tetragonal MgTiNi2Bi2 (I-42d) was studied in r²SCAN, where its isochoric specific heat capacity (298 K) equals 0.232 kJ/(kg K).